Calculated properties

## InGaBi<sub>2</sub> in I-42d
r²SCAN results
min. optical phonon freq. at Γ (imag. as negative): 28.06 cm⁻¹